Calculated properties

When Ga4CuPd3Sr2 (P-4m2) is calculated with DFT-r2SCAN, the ε_2 at 3 eV excluding the intraband (Drude) term is 4.5 and the ε_2 at 5 eV excluding the intraband (Drude) term is 4.6. We ran r2SCAN+rVV10 on melt-quenched amorphous (ZrO2)0.571(HfO2)0.286(Y2O3)0.143 (remark: a learned potential made the glass) and found that its mass per unit volume is 6.46 g/cc.